DFT results

At the PBE level, orthorhombic BiZn [Pbca] shows a unit cell volume of 452.2 Å³ and a number of atoms in the cell of 16.
At the PBE level, cubic MnTe (manganese(II) telluride) [Fm-3m] shows a conventional cell volume of 189.1 Å³ and a number of atoms in the cell of 8.
According to LDA, monoclinic FeK₂Ge₃Se₈ [P2₁] has a unit-cell volume of 1454 Å³ and a number of atoms in the cell of 56.
According to r2SCAN+D4, Ag2MgIn4Te4Se4 [P-42m] has a unit cell volume of 465.8 Å³, a number of formula units Z of 1 and a volume per atom of 31.05 Å³.
At the OFR2 level, cubic Y₂MgO₄ [Fd-3m] shows a unit-cell volume (56 atoms) of 789.4 Å³.
According to LDA, monoclinic AgCNS (remark: doubtful: it relaxed to a cell whose proportions differ from the given one's by over 8%) has a conventional cell volume of 498.0 Å³ and a number of formula units Z of 8.
At the r2SCAN+U level, cubic MnO (manganese monoxide) [I-43d] shows a conventional cell volume of 303.4 Å³ and a number of formula units Z of 12.
According to SevenNet-0 (machine-learned potential), rhombohedral SiRu [R-3m] has a volume of the conventional unit cell (hexagonal axes, 6 atoms) of 82.04 Å³.
According to revTPSS, layered LiMoO2 [R-3m] has a unit cell volume (hexagonal axes) of 107.7 Å³, a number of atoms in the cell of 12 and a volume per atom of 8.972 Å³.
At the rSCAN level, orthorhombic HfB (hafnium monoboride) [Cmcm] shows a volume of the unit cell (8 atoms) of 102.7 Å³.
At the r2SCAN+U+rVV10 level, trigonal VCu₂Rb₃Cl₉ [P-3m1] shows a volume of the unit cell (Z = 1) of 350.1 Å³ and a volume per atom of 23.34 Å³.
At the r2SCAN level, tetragonal RhCaGe₃ [I4mm] shows a unit cell volume (Z = 2) of 192.8 Å³.
At the HSE06 level, PdNiSn [P4/nmm] shows a unit cell volume (6 atoms) of 94.66 Å³.
At the MACE-MPA-0 (machine-learned potential) level, rhombohedral Pt₄GeSi₃ [R3m] shows a unit cell volume (hexagonal axes) of 368.2 Å³, a number of formula units Z of 3 and a volume per atom of 15.34 Å³.
According to PBE, monoclinic Fe₂PbO₄ [Cc] has a unit cell volume of 447.3 Å³ and a number of formula units Z of 4.
According to PBEsol, tetragonal ZrSr₂O₂S₂ [I4/mmm] has a volume of the unit cell of 264.6 Å³ and a number of formula units Z of 2.
At the r2SCAN level, triclinic Ru₄Ti₃ScLa₈O₂₄ [P-1] shows a unit cell volume (Z = 1) of 500.0 Å³.
According to MACE-MPA-0 (machine-learned potential), B1 sodium fluoride has a volume of the unit cell of 106.6 Å³ and a number of atoms in the cell of 8.
At the r2SCAN level, Ba2Rh3Ir [R-3m] shows a unit cell volume (hexagonal axes) of 365.2 Å³ and a number of formula units Z of 3.
At the r2SCAN level, rhombohedral Cd₅Mg₂S₇ [R3m] shows a unit cell volume (hexagonal axes) of 1033 Å³ and a number of formula units Z of 3.
According to PBE, Li7NS2 [P-3m1] has a unit cell volume (Z = 1) of 130.2 Å³.
At the r2SCAN level, BaPd2In4 [Pnma] shows a unit cell volume of 687.1 Å³ and a number of formula units Z of 4.
At the PBE+D3(BJ) level, monoclinic Sn₃GeSi₂N₈ [Pm] shows a conventional cell volume of 195.1 Å³, a number of formula units Z of 1 and a volume per atom of 13.94 Å³.
According to r2SCAN+rVV10, CdI2 [R-3m] has a cell volume V (hexagonal axes) of 645.9 Å³, a number of atoms in the cell of 18 and a volume per atom of 35.88 Å³.